DFT results

| Crystal | Space group | Case | lab value | Functional | Remark | Result |
|---|---|---|---|---|---|---|
| Hf2Nb2Rh | I4/mmm | - | - | r²SCAN | - | Hf 5d contribution to N(EF) in states per eV per Hf atom 0.77; Nb 4d contribution to N(EF) in states per eV per Nb atom 1.03; Rh 4d contribution to N(EF) in states per eV per Rh atom 0.39 |
| UCuAs2 | P4/nmm | - | density = 10.04 g/cm³ (tetragonal) | PBEsol | - | lattice constant a 3.905 angstrom; c 9.324 angstrom; volumetric mass density 10.54 g/cc; average nearest-neighbor distance 2.667 angstrom; smallest first-neighbour distance of arsenic 2.501 angstrom; longest As–X distance (X = first-shell neighbor) 2.941 angstrom |
| PuSi2 | P6/mmm | - | - | r²SCAN | - | Pu 6d contribution to N(EF) in states per eV per Pu atom 0.19; Pu 5f contribution to N(EF) in states per eV per Pu atom 0.85; Si 3p contribution to N(EF) in states per eV per Si atom 0.087 |
| Sr2ZnWO6 | I4/m | - | - | r²SCAN | - | electron effective mass 2.10 m_e |
| C2/m Al2O3(100)/C2/m AlNbO4(001) | - | - | - | r2SCAN+rVV10 | - | W_sep 1.32 J/m2; d_min (film–substrate) 1.85 angstrom; dipole potential step across the interface -0.409 eV |
| CrSbF4 | Pmn2_1 | - | - | r2SCAN+U | - | energy above the convex hull 292 meV atom⁻¹; volumetric mass density 4.08 g/cc; energy of formation including the spin-orbit interaction -2.289 eV/atom |
| Ba6Ni5O15 | R32 | pressurized to 3 GPa | - | BEEF-vdW | doubtful: the gap is so narrow that the bands may be crossed or inverted | theoretical bandgap 0.12 eV |
| CsSb | P2_12_12_1 | - | - | r2SCAN+rVV10 and r2SCAN | - | frequency of the strongest IR mode 80 cm^-1; absolute infrared intensity of the most intense band 14.5 km/mol; total IR intensity 74.0 km/mol; highest LO frequency of the IR-active modes 154 cm^-1 |
| R-3c LaAlO3(01-12)/P4/nmm SnO(001) | - | - | - | r2SCAN+rVV10 | - | d_min (film–substrate) 2.25 angstrom |
| Pb2CeF8 | C2/m | - | - | r2SCAN+rVV10 | - | main component Vzz of the EFG tensor at Pb 14.6 ×10²¹ V/m²; quadrupole asymmetry parameter for lead 0.75; main component Vzz of the EFG tensor at Ce 10.0 ×10²¹ V/m²; quadrupole asymmetry parameter for cerium 0.64 |
| Fe2CoPt | P-6m2 | - | - | r²SCAN | - | net magnetization 2.07 μB/atom |
| Co5Al4Si | P4/mmm | - | - | HISS | doubtful | spin polarization near the Fermi level -0.83 % |
| Ca2TiO(PO4)2 | Cc | - | - | r²SCAN | - | highest longitudinal piezoelectric constant e 1.91 C m⁻²; largest longitudinal piezoelectric charge coefficient 16.9 pC/N; maximum shear piezoelectric coefficient d 18.1 pC/N; hydrostatic piezoelectric strain coefficient (magnitude) 12.0 pC/N; longitudinal g_max 51.2 mV m/N; largest squared electromechanical coupling coefficient for thickness vibration 6.7 % |
| CdS(01-12) | R3m | terminated by a half-occupied layer of S over Cd and Cd, from the bulk band edges | CdS (P63mc): surface ionisation energy = 7.21 eV | HSE06 | - | surface IP 6.97 eV |
| KBiMgI6 | P312 | - | - | r2SCAN shifted to the HSE06 gap with spin–orbit coupling | - | static index of refraction (electronic only) 2.25; high-frequency dielectric constant 5.06; n(589 nm) 2.58; long-wavelength birefringence 0.084; refractive-index anisotropy at 589 nm 0.167; photon energy at which the direct absorption coefficient reaches 1 μm⁻¹ 2.40 eV |
| CuMnInO4 | P2/m | - | - | r2SCAN+U | - | G-modulus 55 GPa; tensile modulus 148 GPa |
| Rb3Os2Br9 | P6_3/mmc | - | - | r²SCAN | - | r2SCAN band gap without spin-orbit coupling 0.62 eV |
| pyrite-type SiN2(100) | - | - | - | r²SCAN | - | surface energy 2.50 J/m2 |
| Mg2VF6 | P4_2/mnm | - | - | r2SCAN+U | - | avg. Bader vol. (Mg) 4.5 Å^3; avg. Bader vol. (V) 10.4 Å^3; avg. Bader vol. (F) 13.9 Å^3 |
| KNaNbBr6 | P-31c | - | - | r2SCAN+rVV10 | - | local magnetic moment on Nb 0.70 μB |
| NiAu4Zn2 | I4/mmm | - | - | r²SCAN | - | interband part of Im ε(ω) at a photon energy of 3 eV 10; interband part of Im ε(ω) at a photon energy of 5 eV 5.6 |
| NiAs-type PtBi | - | - | - | r²SCAN | - | bulk elastic modulus 119 GPa |
| Zr4CoSn | P4/mcc | - | - | r²SCAN | - | formation energy -0.30 eV/atom |
| K2Rh2SeS3 | Cm | - | - | HSE06 | - | average volume per atom 20.8 Å³ per atom |
| Nb3VTe8 | P-6m2 | - | - | PBEsol+DMFT | - | largest long-lived d-shell local moment in the paramagnetic state 0.906 μB; largest unscreened (instantaneous) d-shell local moment 2.080 μB; quasiparticle mass enhancement 1/Z 1.413 |
| SrZnAsO | P-3m1 | - | - | r²SCAN | - | average on-site IFC (Sr) 129 N/m; average on-site IFC (Zn) 105 N/m; average on-site IFC (As) 146 N/m; average on-site IFC (O) 113 N/m |
| Pb2B2O5 | P1 | Ni dopant on a Pb site (Ni_Pb), on the 1a site, fractional coordinates 0.75, 0.49, 0.17 | - | r2SCAN with HSE06 band edges | - | FWHM at room temperature of the luminescence from hole capture by a centre of charge -1 0.65 eV |
| Mg2P2Se6 | C2/m | - | - | r2SCAN+rVV10 | - | energy above the convex hull 0.0 meV atom⁻¹; energy of cohesion 3.42 eV/atom; volumetric mass density 4.03 g/cc |
| Hf2TiNi2Pd2As4 | Pm | - | - | r²SCAN | - | nearest-neighbour Ni–As distance 2.34 angstrom; nearest-neighbour Pd–As distance 2.47 angstrom; nearest-neighbour Hf–As distance 2.58 angstrom; nearest-neighbour Ti–As distance 2.64 angstrom |
| NaLi2ZnF6 | C2/c | - | - | HSE06 | - | maximum absolute site-projected moment within Zn spheres 0.32 μB; maximum absolute site-projected moment within F spheres 0.21 μB |
| La4Cu3MoO12(011) | P2_1/m | terminated by O over 2 O and La2MoO | - | r²SCAN | - | displacement of surface oxygen atoms away from the middle of the slab -0.05 angstrom |
| SrZnPF(101) | P4/nmm | terminated by Sr over ZnF, from the bulk band edges | - | HSE06 | - | E_vac − E_CBM 1.20 eV |